Simulation summary

compound  symmetry  theory  result
Y6SbAs2Te3  C2/m  r2SCAN+rVV10  shear modulus of elasticity 44.1 GPa; Young's modulus 110 GPa; Poisson's ratio σ 0.24; theoretical density 5.96 g/cc; incompressibility K 70.6 GPa; universal anisotropy index A^U 1.0
Cs3Ba7N  P4/mbm  PBEsol  shear modulus of elasticity 2 GPa; Young's modulus 5 GPa
LiTlBr4  I-4  r2SCAN+rVV10  shear modulus of elasticity 5.4 GPa; Young's modulus 14.0 GPa; Poisson's ratio σ 0.30; theoretical density 4.69 g/cc; incompressibility K 11.6 GPa; universal anisotropy index A^U 1.7
Bi2S6O21  P-1  r2SCAN+rVV10  shear modulus of elasticity 20.3 GPa; Young's modulus 51.6 GPa; Poisson's ratio σ 0.27; theoretical density 4.16 g/cc; incompressibility K 34.5 GPa; universal anisotropy index A^U 1.1
Mo5B6  Cmmm  r2SCAN  shear modulus of elasticity 200 GPa; Young's modulus 498 GPa
IrZn2Ge  P63/mmc  r2SCAN  shear modulus of elasticity 57.0 GPa; Young's modulus 152 GPa; Poisson's ratio σ 0.33; theoretical density 10.7 g/cc; incompressibility K 150 GPa; universal anisotropy index A^U 0.96
NiPd2Pt  P4mm  r2SCAN  shear modulus of elasticity 81.0 GPa; Young's modulus 215 GPa; Poisson's ratio σ 0.33; theoretical density 13.8 g/cc; incompressibility K 207 GPa; universal anisotropy index A^U 0.59
GaSnO2F  P4mm  r2SCAN  shear modulus of elasticity 36.9 GPa; Young's modulus 92.2 GPa; Poisson's ratio σ 0.25; theoretical density 5.79 g/cc; incompressibility K 37.3 GPa; universal anisotropy index A^U 5.2
Ca4Sb2N  I4/mmm  r2SCAN+rVV10  shear modulus of elasticity 27.8 GPa; Young's modulus 71.0 GPa; Poisson's ratio σ 0.27; theoretical density 3.85 g/cc; incompressibility K 52.4 GPa; universal anisotropy index A^U 0.75
YFe6Al6  Immm  r2SCAN  shear modulus of elasticity 87 GPa; Young's modulus 211 GPa
HoRuGe  Pnma  r2SCAN  shear modulus of elasticity 52.4 GPa; Young's modulus 139 GPa; Poisson's ratio σ 0.33; theoretical density 10.2 g/cc; incompressibility K 136 GPa; universal anisotropy index A^U 0.34
TiAgIn2  P4/mmm  r2SCAN  shear modulus of elasticity 42.9 GPa; Young's modulus 111 GPa; Poisson's ratio σ 0.29; theoretical density 8.22 g/cc; incompressibility K 87.7 GPa; universal anisotropy index A^U 0.40